r2SCAN+rVV10 run on Li2TlReBr8 (P-1) finished: electron effective mass for density of states calculations = 2.7 m_0, 300 K effective density of conduction-band states N_C = 1.1e+20 cm^-3, energy distance to the next-lowest conduction band with the same spin orientation = 0.54 eV, effective mass of a hole (m*_h) = 0.53 m_0, density-of-states mass m_d* for holes = 1.7 m_0, effective density of states in the valence band at 300 K = 5.7e+19 cm^-3
r²SCAN run on Li2GeMoN4 (I-4) finished: electron effective mass for density of states calculations = 0.64 m_0, 300 K effective density of conduction-band states N_C = 1.3e+19 cm^-3, gap to the next-higher conduction band = 1.45 eV, effective mass of a hole (m*_h) = 2.3 m_0, density-of-states mass m_d* for holes = 7.0 m_0, effective density of states in the valence band at 300 K = 4.6e+20 cm^-3
r2SCAN+U run on Ni2Mn3Ti(PO4)6 (P1) finished: electron effective mass for density of states calculations = 1.6 m_0, 300 K effective density of conduction-band states N_C = 5e+19 cm^-3, energy distance to the next-lowest conduction band with the same spin orientation = 0.22 eV, absolute energy difference between the majority- and minority-spin conduction band edges = 0.79 eV, effective mass of a hole (m*_h) = 12 m_0, density-of-states mass m_d* for holes = 11 m_0
r2SCAN+U run on MnVF5 (Immm) finished: electron effective mass for density of states calculations = 31 m_0, 300 K effective density of conduction-band states N_C = 4.2e+21 cm^-3, energy distance to the next-lowest conduction band with the same spin orientation = 1.18 eV, effective mass of a hole (m*_h) = 19 m_0, density-of-states mass m_d* for holes = 19 m_0, effective density of states in the valence band at 300 K = 2.1e+21 cm^-3
r2SCAN+U+rVV10 run on Cs2NaMoCl6 double perovskite (Fm-3m) finished: electron effective mass for density of states calculations = 1.1 m_0, 300 K effective density of conduction-band states N_C = 3e+19 cm^-3, energy distance to the next-lowest conduction band with the same spin orientation = 0.23 eV, effective mass of a hole (m*_h) = 2.8 m_0, density-of-states mass m_d* for holes = 3.7 m_0, effective density of states in the valence band at 300 K = 1.8e+20 cm^-3
r2SCAN+rVV10 run on C7H6BFO3 (P-1) finished: electron effective mass for density of states calculations = 9.5 m_0, 300 K effective density of conduction-band states N_C = 7.4e+20 cm^-3, gap to the next-higher conduction band = 0.10 eV, effective mass of a hole (m*_h) = 16 m_0, density-of-states mass m_d* for holes = 16 m_0, effective density of states in the valence band at 300 K = 1.6e+21 cm^-3
r²SCAN run on Lu2Ta2O7Cl2 (C2/m) finished: electron effective mass for density of states calculations = 3.6 m_0, 300 K effective density of conduction-band states N_C = 1.7e+20 cm^-3, gap to the next-higher conduction band = 0.47 eV, effective mass of a hole (m*_h) = 3.2 m_0, density-of-states mass m_d* for holes = 4.7 m_0, effective density of states in the valence band at 300 K = 2.6e+20 cm^-3
r2SCAN+U run on CoScF5 (C2/c) finished: electron effective mass for density of states calculations = 30 m_0, 300 K effective density of conduction-band states N_C = 4e+21 cm^-3, energy distance to the next-lowest conduction band with the same spin orientation = 0.32 eV, density-of-states mass m_d* for holes = 26 m_0, effective density of states in the valence band at 300 K = 3.3e+21 cm^-3, splitting between the top valence band and the next same-spin band = 0.05 eV
r²SCAN run on Ca2Ti6O11N2 (Cm) finished: electron effective mass for density of states calculations = 2.7 m_0, 300 K effective density of conduction-band states N_C = 1.1e+20 cm^-3, gap to the next-higher conduction band = 0.12 eV, effective mass of a hole (m*_h) = 6.9 m_0, density-of-states mass m_d* for holes = 10 m_0, effective density of states in the valence band at 300 K = 8.4e+20 cm^-3
r2SCAN+rVV10 run on PtS2 (R-3m) finished: electron effective mass for density of states calculations = 1.9 m_0, 300 K effective density of conduction-band states N_C = 6.8e+19 cm^-3, gap to the next-higher conduction band = 1.25 eV, effective mass of a hole (m*_h) = 1.2 m_0, density-of-states mass m_d* for holes = 5.4 m_0, effective density of states in the valence band at 300 K = 3.1e+20 cm^-3
r2SCAN+rVV10 run on C16H12O5 (P-1) finished: electron effective mass for density of states calculations = 3.3 m_0, 300 K effective density of conduction-band states N_C = 1.5e+20 cm^-3, gap to the next-higher conduction band = 0.42 eV, effective mass of a hole (m*_h) = 4.0 m_0, density-of-states mass m_d* for holes = 5.0 m_0, effective density of states in the valence band at 300 K = 2.8e+20 cm^-3
r2SCAN+rVV10 run on Ra2Ca2P2O (I4/mmm) finished: electron effective mass for density of states calculations = 0.38 m_0, 300 K effective density of conduction-band states N_C = 6e+18 cm^-3, gap to the next-higher conduction band = 1.26 eV, effective mass of a hole (m*_h) = 0.43 m_0, density-of-states mass m_d* for holes = 0.87 m_0, effective density of states in the valence band at 300 K = 2e+19 cm^-3